| formula | symmetry | functional | lowest q = 0 optical phonon frequency ν_opt (minus sign if imaginary) [cm^-1] | average linear CTE at 300 K [×10⁻⁶ K⁻¹] | Grüneisen γ(300 K) | C_P(T = 300 K) [J/(mol K)] | entropy (298.15 K) [J/(mol K)] |
|---|---|---|---|---|---|---|---|
| tetragonal ordered GaP0.25As0.75 | P-4m2, tetragonal | GGA-PBEsol | 67.83 | 5.959 | 0.755 | 46.04 | 62.62 |